DFT results

Q: What does r2SCAN give for Au2CsAs (space group I4_1/amd)?
A: The total magnetic moment is 0.00 μB per formula unit.

Task: estimate the optB86b-vdW+U result for CoCd2MgO4 (space group Cm).
Answer: total magnetic moment 0.00 μB per formula unit

Task: estimate the r2SCAN result for MgLa2O4 (space group P4_2/ncm).
Answer: total magnetic moment 0.00 μB per formula unit

Task: estimate the LDA result for K2NiF4-type MnRb2F4 (remark: not the ground state).
Answer: total magnetic moment 5.00 μB per formula unit

Q: What does MS2 give for CuCsBr3 (space group P6_3/mmc) (remark: another spin order may be lower)?
A: The total magnetic moment is 1.00 μB per formula unit.

Task: estimate the r2SCAN+rVV10 result for Na3Au3Bi2 (space group R-3m).
Answer: total magnetic moment 0.00 μB per formula unit

Q: What does RPBE give for Ru3FeNi4 (space group R-3m) (remark: another spin order may be lower)?
A: The total magnetic moment is 4.81 μB per formula unit.

Task: estimate the PBEsol result for ErKS2 (space group R-3m) (remark: not the ground state).
Answer: total magnetic moment 3.00 μB per formula unit